Within r2SCAN with spin-orbit coupling, self-consistent, ThFe6Ni6 (P4/nmm) is found to have a K (self-consistent r2SCAN+SOC) of 0.51 MJ/m³ and an E_MCA per magnetic atom (self-consistent r2SCAN+SOC) of 0.044 meV.